First-principles data

| Crystal | Symmetry | Functional | Result |
|---|---|---|---|
| tetragonal Ca₂CuO₂F₂ | #139 | DFT (r2SCAN) | electron density of states mass 2.6 m_e; effective density of conduction states at 300 K 1e+20 per cm³; distance to the next conduction band of its spin 4.69 eV; hole mass 0.46 m_e; hole density of states mass 2.7 m_e; effective density of valence states at 300 K 1.1e+20 per cm³ |
| laurite (ruthenium(IV) sulfide) | - | DFT (r2SCAN) | electron density of states mass 0.38 m_e; effective density of conduction states at 300 K 5.8e+18 per cm³; distance to the next conduction band 1.77 eV; hole mass 1.8 m_e; hole density of states mass 6.4 m_e; effective density of valence states at 300 K 4e+20 per cm³ |
| triclinic Ag₃Mo₃O₉(AsO₄) | #2 | DFT (r2SCAN) | electron density of states mass 11 m_e; effective density of conduction states at 300 K 9.3e+20 per cm³; distance to the next conduction band 0.01 eV; hole mass 16 m_e; hole density of states mass 12 m_e; effective density of valence states at 300 K 1.1e+21 per cm³ |
| monoclinic K₂TlFeF₆ | #14 | r2SCAN+U | electron density of states mass 47 m_e; effective density of conduction states at 300 K 8e+21 per cm³; distance to the next conduction band of its spin 0.00 eV; hole mass 2.0 m_e; hole density of states mass 3.4 m_e; effective density of valence states at 300 K 1.6e+20 per cm³ |
| monoclinic BaAmF₅ | #15 | DFT (r2SCAN) | electron density of states mass 22 m_e; effective density of conduction states at 300 K 2.5e+21 per cm³; distance to the next conduction band of its spin 2.64 eV; hole density of states mass 39 m_e; effective density of valence states at 300 K 6.1e+21 per cm³; distance to the next valence band of its spin 0.05 eV |
| tetragonal Ti₂FeNiBi₂ | #122 | DFT (r2SCAN) | electron density of states mass 2.1 m_e; effective density of conduction states at 300 K 7.5e+19 per cm³; distance to the next conduction band of its spin 0.00 eV; distance to the conduction bottom of the other spin 0.02 eV; hole mass 1.5 m_e; hole density of states mass 3.6 m_e |
| orthorhombic K₂AgCdBr₅ | #36 | r2SCAN+rVV10 | electron density of states mass 0.37 m_e; effective density of conduction states at 300 K 5.6e+18 per cm³; distance to the next conduction band 0.94 eV; hole mass 3.8 m_e; hole density of states mass 4.8 m_e; effective density of valence states at 300 K 2.7e+20 per cm³ |
| monoclinic Cs₂NaCoO₄ | #11 | r2SCAN+U | electron density of states mass 13 m_e; effective density of conduction states at 300 K 1.1e+21 per cm³; distance to the next conduction band 0.00 eV; hole mass 6.1 m_e; hole density of states mass 8.1 m_e; effective density of valence states at 300 K 5.8e+20 per cm³ |
| monoclinic CaNiSiO₄·H₂O | #9 | r2SCAN+U | electron density of states mass 16 m_e; effective density of conduction states at 300 K 1.5e+21 per cm³; distance to the next conduction band of its spin 0.00 eV; distance to the conduction bottom of the other spin 0.63 eV; hole mass 7.2 m_e; hole density of states mass 7.6 m_e |
| tetragonal HgFe₂S₂ | #139 | r2SCAN+rVV10 | electron density of states mass 3.3 m_e; effective density of conduction states at 300 K 1.5e+20 per cm³; distance to the next conduction band of its spin 0.03 eV; hole mass 0.79 m_e; hole density of states mass 0.81 m_e; effective density of valence states at 300 K 1.8e+19 per cm³ |
| BaLaCuS3 | Pnma | r2SCAN+rVV10 | electron density of states mass 0.73 m_e; effective density of conduction states at 300 K 1.6e+19 per cm³; distance to the next conduction band 0.33 eV; hole mass 1.6 m_e; hole density of states mass 1.6 m_e; effective density of valence states at 300 K 5e+19 per cm³ |
| monoclinic Na₃Ga₂RhO₆ | #12 | DFT (r2SCAN) | electron density of states mass 7.3 m_e; effective density of conduction states at 300 K 4.9e+20 per cm³; distance to the next conduction band 0.13 eV; hole mass 6.3 m_e; hole density of states mass 13 m_e; effective density of valence states at 300 K 1.2e+21 per cm³ |
| triclinic YAgW₂O₈ | #2 | DFT (r2SCAN) | electron density of states mass 3.0 m_e; effective density of conduction states at 300 K 1.3e+20 per cm³; distance to the next conduction band 0.62 eV; hole mass 1.6 m_e; hole density of states mass 1.8 m_e; effective density of valence states at 300 K 6.1e+19 per cm³ |
| monoclinic MnAl₂I₄Br₄ | #12 | r2SCAN+U+rVV10 | electron density of states mass 1.1 m_e; effective density of conduction states at 300 K 2.7e+19 per cm³; distance to the next conduction band of its spin 0.18 eV; hole mass 6.6 m_e; hole density of states mass 5.0 m_e; effective density of valence states at 300 K 2.8e+20 per cm³ |
| cubic GeV₄S₈ | #216 | DFT (r2SCAN) | electron density of states mass 0.84 m_e; effective density of conduction states at 300 K 1.9e+19 per cm³; distance to the next conduction band of its spin 0.52 eV; hole mass 4.1 m_e; hole density of states mass 6.2 m_e; effective density of valence states at 300 K 3.9e+20 per cm³ |
| monoclinic YAm₂TaO₆ | #14 | DFT (r2SCAN) | electron density of states mass 1.1 m_e; effective density of conduction states at 300 K 2.8e+19 per cm³; distance to the next conduction band of its spin 0.07 eV; hole mass 18 m_e; hole density of states mass 16 m_e; effective density of valence states at 300 K 1.7e+21 per cm³ |
| orthorhombic CsCuZnTe₂ | #67 | r2SCAN+rVV10 | electron density of states mass 0.95 m_e; effective density of conduction states at 300 K 2.3e+19 per cm³; distance to the next conduction band 0.30 eV; hole mass 0.97 m_e; hole density of states mass 0.96 m_e; effective density of valence states at 300 K 2.4e+19 per cm³ |
| triclinic TlWF₆ | #2 | r2SCAN+U | electron density of states mass 10 m_e; effective density of conduction states at 300 K 8.1e+20 per cm³; distance to the next conduction band of its spin 0.01 eV; distance to the conduction bottom of the other spin 0.46 eV; hole mass 12 m_e; hole density of states mass 8.4 m_e |
| triclinic Mo₁₃O₃₃ | #1 | r2SCAN+U | electron density of states mass 5.2 m_e; effective density of conduction states at 300 K 2.9e+20 per cm³; distance to the next conduction band of its spin 0.01 eV; distance to the conduction bottom of the other spin 0.05 eV; hole mass 6.1 m_e; hole density of states mass 3.0 m_e |
| rhombohedral Ba₂HfP₂N₆ | #166 | DFT (r2SCAN) | electron density of states mass 0.80 m_e; effective density of conduction states at 300 K 1.8e+19 per cm³; distance to the next conduction band 0.61 eV; hole mass 0.79 m_e; hole density of states mass 1.0 m_e; effective density of valence states at 300 K 2.7e+19 per cm³ |
| LuVO4 | P4/nbm | DFT (r2SCAN) | electron density of states mass 1.7 m_e; effective density of conduction states at 300 K 5.7e+19 per cm³; distance to the next conduction band 0.04 eV; hole mass 3.9 m_e; hole density of states mass 7.7 m_e; effective density of valence states at 300 K 5.4e+20 per cm³ |
| monoclinic Rb₃RhF₇ | #8 | DFT (r2SCAN) | electron density of states mass 15 m_e; effective density of conduction states at 300 K 1.5e+21 per cm³; distance to the next conduction band of its spin 2.48 eV; distance to the conduction bottom of the other spin 2.28 eV; hole mass 19 m_e; hole density of states mass 8.3 m_e |
| tetragonal YCuOSe | #129 | DFT (r2SCAN) | electron density of states mass 0.29 m_e; effective density of conduction states at 300 K 4e+18 per cm³; distance to the next conduction band 0.54 eV; hole mass 0.88 m_e; hole density of states mass 2.6 m_e; effective density of valence states at 300 K 1.1e+20 per cm³ |
| monoclinic Ca₂VWO₆ | #14 | r2SCAN+U | electron density of states mass 3.0 m_e; effective density of conduction states at 300 K 1.3e+20 per cm³; distance to the next conduction band of its spin 0.15 eV; hole mass 5.4 m_e; hole density of states mass 7.0 m_e; effective density of valence states at 300 K 4.7e+20 per cm³ |